r2SCAN, quasi-harmonic to first order, at constant pressure, with the electrons' part, if any predicts that ScHf2N3 [Immm] has a heat capacity at constant pressure at 300 K by r2SCAN of 119.4 J/(mol K).
DFT (r2SCAN) predicts that Hf2RhGa2 [C2/m] has an energy above hull of 66 meV/atom, a cohesive energy of 5.47 eV/atom, a states at Fermi level of 0.47 per eV per atom, an unenhanced Sommerfeld coefficient of 5.55 mJ/(mol K²), a density of 11.3 g/cm³ and a formation energy with spin-orbit coupling of -0.701 eV/atom.
DFT (r2SCAN) gives Al$_4$LaNi$_2$Zn [Immm] an energy above hull of 34 meV/atom, a cohesive energy of 4.21 eV/atom, a states at Fermi level of 0.36 per eV per atom, an unenhanced Sommerfeld coefficient of 6.72 mJ/(mol K²) and a density of 5.29 g/cm³.
PBEsol+DMFT predicts that AgCoRu [I4mm] has an electronic heat capacity coefficient γ of 17.469 mJ/(mol K²).
PBEsol+DMFT predicts that La$_2$NiO$_2$ [I4/mmm] (cell parameters taken from La$_2$NiN$_2$) has an electronic heat capacity coefficient γ of 7.260 mJ/(mol K²).
PBEsol+DMFT predicts that Rh$_3$V [R$\bar{3}$m] has an electronic heat capacity coefficient γ of 6.436 mJ/(mol K²).
r2SCAN+U predicts that BaFeF4 [Cmc21] has a vibrational entropy (50 K) of 19.2 J/(mol K), a vibrational entropy (100 K) of 57.6 J/(mol K), a vibrational entropy (200 K) of 127.8 J/(mol K), a vibrational entropy (298 K) of 178.8 J/(mol K), a vibrational entropy (600 K) of 277.2 J/(mol K) and a vibrational entropy (1000 K) of 352.2 J/(mol K).
DFT (r2SCAN) gives Fe$_6$GaGe [P4/mmm] an energy above hull of 0.0 meV/atom, a cohesive energy of 4.44 eV/atom, a states at Fermi level of 0.45 per eV per atom, an unenhanced Sommerfeld coefficient of 8.48 mJ/(mol K²) and a density of 8.18 g/cm³.
DFT (r2SCAN) gives In$_4$Mg$_7$Sr$_3$ [C2/m] an energy above hull of 7 meV/atom, a cohesive energy of 2.24 eV/atom, a states at Fermi level of 0.45 per eV per atom, an unenhanced Sommerfeld coefficient of 14.8 mJ/(mol K²) and a density of 3.80 g/cm³.
DFT (r2SCAN) predicts that SrIn2P2 [R-3m] has an entropy at 298.15 K of 172.35 J/(mol K).
DFT (r2SCAN) gives Al$_{18}$Mg$_3$V$_2$ [Fd$\bar{3}$m] a vibrational entropy (50 K) of 21 J/(mol K), a vibrational entropy (100 K) of 122 J/(mol K), a vibrational entropy (200 K) of 366 J/(mol K), a vibrational entropy (298 K) of 557 J/(mol K), a vibrational entropy (600 K) of 934 J/(mol K) and a vibrational entropy (1000 K) of 1221 J/(mol K).
DFT (r2SCAN) gives Co$_3$Ni$_{12}$V [P4/mmm] an energy above hull of 34 meV/atom, a cohesive energy of 4.70 eV/atom, a states at Fermi level of 1.15 per eV per atom, an unenhanced Sommerfeld coefficient of 43.5 mJ/(mol K²) and a density of 9.02 g/cm³.